* CaMn2C2 in Fddd: r2SCAN meta-GGA formation energy per atom -0.1 eV/atom